First-principles data

V2Te3 (space group P-1) was studied in r2SCAN, where its shear modulus equals 31.6 GPa, its Young's modulus equals 78.2 GPa, its Poisson ratio equals 0.24, its density equals 6.37 g/cm³ and its hydrostatic bulk modulus equals 49.8 GPa.

tetragonal VPd4Zn (space group P4/mmm, no. 123) was studied in r2SCAN, where its shear modulus equals 56.4 GPa, its Young's modulus equals 152 GPa, its Poisson ratio equals 0.35, its density equals 10.4 g/cm³, its hydrostatic bulk modulus equals 167 GPa and its universal anisotropy index equals 1.8.

trigonal AgPdAsO6 (space group P-31c, no. 163) was studied in r2SCAN, where its shear modulus equals 64.0 GPa, its Young's modulus equals 167 GPa, its Poisson ratio equals 0.30, its density equals 6.47 g/cm³, its hydrostatic bulk modulus equals 132 GPa and its universal anisotropy index equals 0.75.

orthorhombic BaGe6N8 (space group Imm2, no. 44) was studied in r2SCAN, where its shear modulus equals 79.1 GPa, its Young's modulus equals 197 GPa, its Poisson ratio equals 0.25, its density equals 5.48 g/cm³, its hydrostatic bulk modulus equals 130 GPa and its universal anisotropy index equals 0.33.

triclinic Mg3Ti9O20 (space group P1, no. 1) was studied in r2SCAN+U, where its shear modulus equals 77.2 GPa, its Young's modulus equals 202 GPa, its Poisson ratio equals 0.31, its density equals 3.72 g/cm³, its hydrostatic bulk modulus equals 174 GPa and its universal anisotropy index equals 0.29.

Within r2SCAN, monoclinic Ca2(O2)F2 (space group C2/m, no. 12) is found to have a shear modulus of 45 GPa and a Young's modulus of 116 GPa.

Within r2SCAN, BaGe2F6 (space group C2/c) is found to have a shear modulus of 12.0 GPa, a Young's modulus of 31.1 GPa, a Poisson ratio of 0.30, a density of 4.12 g/cm³, a hydrostatic bulk modulus of 24.2 GPa and a universal anisotropy index of 3.0.

Sc3Co2NiSn3 (space group P-62m) was studied in r2SCAN, where its shear modulus equals 62.6 GPa, its Young's modulus equals 158 GPa, its Poisson ratio equals 0.26, its density equals 7.04 g/cm³, its hydrostatic bulk modulus equals 109 GPa and its universal anisotropy index equals 0.50.